First-principles data

Q: What does r2SCAN+rVV10 give for Cs2Zn(SeO3)2 in R-3m?
A: The unit cell volume (hexagonal axes) is 563.6 Å³ and the number of atoms in the cell is 33.